Calculated properties

Mn1 Na2 O4 V1 (space group C2/m) / PBE+U / conventional cell volume (Z = 4) 363.2 Å³
Hg3 Mg1 S1 Se1 Te2 (space group Cm) / r²SCAN (remark: doubtful: two programs disagree under PBEsol) / volume of the unit cell 489.0 Å³ / number of formula units Z 2
Se4 Ti1 Zr3 (space group Fdd2) / r²SCAN / unit cell volume 1241 Å³ / number of formula units Z 8 / volume per atom 19.38 Å³
Cu4 Ge3 Si1 Y2 (space group P-4m2) / r²SCAN / unit cell volume 164.6 Å³ / number of formula units Z 1 / volume per atom 16.46 Å³
FrCs3Cl4 (space group Cmmm) / GGA-PBEsol / unit cell volume 666.5 Å³ / number of formula units Z 2
Ag5 Mg1 Sc4 (space group P4/mmm) / r²SCAN+D3(BJ)-ATM / volume of the conventional unit cell 193.3 Å³ / number of atoms in the cell 10
Gd16Bi15AlO48 (space group R3) / r²SCAN / cell volume (hexagonal axes) 3730 Å³ / number of atoms in the cell 240 / volume per atom 15.54 Å³
La7 Ni8 O32 Sc1 (space group P1) / r²SCAN+U / unit cell volume (Z = 1) 607.7 Å³
PdCoSi4 (space group P4/mmm) / PET-OMAD-S (machine-learned potential) / unit-cell volume 83.80 Å³ / number of atoms in the cell 6
Ca2Si3 (space group C2/m) / GGA-PBEsol / unit cell volume 222.5 Å³ / number of atoms in the cell 10
Br6 Cs2 Se1 (space group Fm-3m) / SevenNet-0 (machine-learned potential) / conventional cell volume (36 atoms) 1360 Å³ / volume per atom 37.78 Å³
YbVO4 (space group I41/amd) / GGA-PBE / unit-cell volume (24 atoms) 321.1 Å³ / volume per atom 13.38 Å³
TaNi2Si2 (space group Fmmm) / WC / cell volume V 254.5 Å³ / number of formula units Z 4
Sn2Cd3SSe4 (space group R3m) / PET-OMat-S (machine-learned potential) / unit cell volume (hexagonal axes) 745.2 Å³ / number of formula units Z 3
C14H14N4O6 (space group P-1) / r²SCAN+D3(BJ) / cell volume (Z = 1) 329.4 Å³
Al1 Mn1 Ru1 (space group Cmmm) / r²SCAN / volume of the unit cell (12 atoms) 161.5 Å³
Al3 N2 P1 (space group P3m1) / BEEF-vdW / conventional cell volume (6 atoms) 81.21 Å³
3C-GaP / r²SCAN+D4 / unit cell volume 160.2 Å³ / number of formula units Z 4
Cu3Sn (space group Pm-3m) / r²SCAN+SOC / unit-cell volume (4 atoms) 56.17 Å³
Sr4CaS5 (space group I4/mmm) / GGA-PBEsol / unit cell volume 518.0 Å³ / number of formula units Z 2
Mo1 W1 (space group Cmmm) / PET-OMAD-S (machine-learned potential) / cell volume (4 atoms) 62.12 Å³ / volume per atom 15.53 Å³
Au4 Ba2 Cd1 Mg1 Zn4 (space group C2/m) / PET-OMat-S (machine-learned potential) / cell volume 561.3 Å³ / number of atoms in the cell 24
Ba1 Cu4 Ga4 (space group I4/m) / r²SCAN / unit cell volume (18 atoms) 326.0 Å³
Cu5 Ga1 (space group C2/m) / r²SCAN / unit cell volume (Z = 2) 142.8 Å³